DFT-r2SCAN run on PdTiCl6 (Fdd2) finished: volume of the unit cell (64 atoms) = 1772 Å³, volume per atom = 27.68 Å³
DFT-r2SCAN run on IrB₃S₃ (R-3) finished: conventional cell volume (hexagonal axes) = 508.6 Å³, number of atoms in the cell = 42
DFT-PBEsol run on ilmenite-type ZnSiO3 (R-3) finished: unit-cell volume (hexagonal axes) = 269.9 Å³, number of formula units Z = 6, volume per atom = 8.996 Å³
DFT-PBEsol run on Hf6CrSn2 (P-62m) finished: cell volume V = 183.0 Å³, number of atoms in the cell = 9
DFT-r2SCAN run on Al₃B₃Sb₄As₂ (P3m1) finished: cell volume = 262.0 Å³, number of formula units Z = 1
DFT-PBE run on Na₂CoSnO₄ (C2/m) finished: cell volume V = 188.9 Å³, number of formula units Z = 2
r²SCAN+rVV10 run on K2AgPBr6 (R-3) finished: unit cell volume (hexagonal axes, 30 atoms) = 874.2 Å³, volume per atom = 29.14 Å³
DFT-HSE06 run on CuIn4AlTe8 (P-42m) finished: unit cell volume (14 atoms) = 481.3 Å³, volume per atom = 34.38 Å³
MACE-MPA-0 (machine-learned potential) run on Cd₂HgZnSe₄ (I-4) finished: cell volume V = 458.1 Å³, number of atoms in the cell = 16
r²SCAN+rVV10 run on ScGeSbSe4 (R3m) finished: unit cell volume (hexagonal axes) = 526.8 Å³, number of formula units Z = 3
DFT-r2SCAN run on Mg3ZrCo8 (R3m) finished: cell volume V (hexagonal axes, Z = 3) = 483.5 Å³
DFT-r2SCAN run on MgCuZn (Imma) finished: conventional cell volume = 178.2 Å³, number of atoms in the cell = 12
r²SCAN+SOC run on Cu₂InBSe₄ (I-4) finished: cell volume = 329.3 Å³, number of formula units Z = 2
SCAN run on ScAl₇N₈ (P3m1) finished: volume of the unit cell = 173.2 Å³, number of formula units Z = 1
DFT-r2SCAN run on Th₇P₈ (Fm-3m) finished: volume of the conventional unit cell = 1619 Å³, number of formula units Z = 4
PET-OMat-S (machine-learned potential) run on B2 MnZn finished: cell volume V = 27.22 Å³, number of atoms in the cell = 2
PET-OMat-S (machine-learned potential) run on CaVMnP2 (I-4m2) finished: volume of the unit cell (Z = 2) = 167.8 Å³
DFT-r2SCAN run on La4Th (I4/m) finished: volume of the conventional unit cell (Z = 2) = 355.2 Å³, volume per atom = 35.52 Å³
DFT-r2SCAN run on In₂Al₃GaP₆ (P1) finished: volume of the conventional unit cell = 264.7 Å³, number of atoms in the cell = 12, volume per atom = 22.06 Å³
BEEF-vdW run on NaV₂O₄ (C2/c) finished: cell volume V (Z = 4) = 337.7 Å³, volume per atom = 12.06 Å³
PBE+D3(BJ) run on B2 LiAu finished: unit cell volume (2 atoms) = 28.06 Å³, volume per atom = 14.03 Å³
DFT-PBEsol run on Cs₂TcBr₆ (Fm-3m) finished: unit cell volume (Z = 4) = 1153 Å³
PET-OMAD-S (machine-learned potential) run on CsYHgSe₃ (Cmcm) finished: unit-cell volume (Z = 4) = 727.8 Å³
r²SCAN+D3(BJ) run on SnPtS₂TeSe (C2/m) finished: unit cell volume = 579.2 Å³, number of formula units Z = 4
rVV10 run on Ta2Nb2S7Se (P3m1) finished: conventional cell volume = 243.5 Å³, number of formula units Z = 1
PET-OMAD-S (machine-learned potential) run on CdPb3Zn4Se8 (P3m1) finished: unit cell volume = 446.0 Å³, number of formula units Z = 1, volume per atom = 27.87 Å³
DFT-PBEsol run on NiCuAl (I4mm) finished: unit-cell volume = 70.19 Å³, number of formula units Z = 2
optPBE-vdW run on RbNaZnF₆ (P312) finished: cell volume V (9 atoms) = 161.0 Å³, volume per atom = 17.89 Å³
DFT-PBEsol run on SrCu2Sb2 (P4/nmm) finished: unit cell volume (10 atoms) = 218.2 Å³, volume per atom = 21.82 Å³
PET-OMAD-S+D3(BJ) (machine-learned potential) run on YScSi2O7 (C2) finished: volume of the conventional unit cell (Z = 2) = 262.1 Å³
HSE06+D3(BJ) run on ZrTiSe4Br4 (C2) finished: volume of the conventional unit cell = 499.9 Å³, number of formula units Z = 2
DFT-HSE06 run on AgInV₂O₇ (C2) finished: volume of the conventional unit cell (22 atoms) = 310.4 Å³, volume per atom = 14.11 Å³